Calculated properties

| formula | space group | method | unit cell volume (Z = 1) [Å³] |
|---|---|---|---|
| InMoS2 | P-6m2 | DFT-r2SCAN | 81.92 |